First-principles data

When Cu2 Ni4 P6 Sr3 [No. 71] is calculated with r2SCAN, the stiffness coefficient c44 is 55.3 GPa, the stiffness coefficient c55 is 37.9 GPa and the stiffness coefficient c66 is 57.0 GPa.

We ran r2SCAN on Ag5 Au4 Pt2 [No. 10] and found that its bare plasma frequency ωpl is 5.71 eV, its rms band velocity at the Fermi level is 8.38 ×10⁵ m/s, its resistivity–mean free path product (ρλ) is 13.1 ×10⁻¹⁶ Ω m², its smallest intraband plasma frequency is 4.00 eV, its plasma frequency along the direction where it is highest is 7.64 eV and its best-axis ρλ is 7.29 ×10⁻¹⁶ Ω m².

When Co1 Sc1 Si1 [No. 189] is calculated with r2SCAN, the heat of formation is -0.70 eV/atom.

When In(110) on a RuO₂(101) substrate, fit 4 is calculated with r2SCAN+rVV10, the interfacial work of separation is 1.81 J/m^2, the shortest distance across the interface is 2.17 Å and the work function of In minus that of RuO₂ is -1.29 eV.